r2SCAN run on tetragonal VMnFe6 intermetallic in P4/mmm finished: energy of formation = -0.01 eV per atom
r2SCAN+rVV10 run on rhombohedral beryllium mercury zinc selenide BeHg2Zn2Se5 in R3m finished: energy of formation = -0.54 eV per atom
r2SCAN run on Li4PbO4 in Cmcm finished: energy of formation = -1.74 eV per atom
r2SCAN run on triclinic GaSiO3 in P1 finished: energy of formation = -2.41 eV per atom
OFR2 run on trigonal VMo2 intermetallic in P-3m1 (remark: doubtful: it includes the strain energy of another functional's geometry) finished: energy of formation = -0.12 eV per atom
r2SCAN+rVV10 run on monoclinic potassium sodium protactinium selenide K2NaPaSe4 in P2/m finished: energy of formation = -1.56 eV per atom
BEEF-vdW run on FeSb2O4 in P42/mbc finished: energy of formation = -1.22 eV per atom
r2SCAN run on CuAl5 in P4/mmm finished: energy of formation = -0.06 eV per atom
r2SCAN run on monoclinic RbTl(CO3)2 in C2/c finished: energy of formation = -1.43 eV per atom
r2SCAN run on Ruddlesden-Popper Sr2SnO4 in I4/mmm finished: energy of formation = -2.64 eV per atom
r2SCAN run on orthorhombic RhSbSe in Pca21 finished: energy of formation = -0.64 eV per atom
PBEsol run on tetragonal ordered Cs0.25K0.25Na0.5MgP in I4mm finished: energy of formation = -0.60 eV per atom